DFT-PBEsol gives TiAu2K2Te4 [C222] a volume of 29.8 Å³ per atom.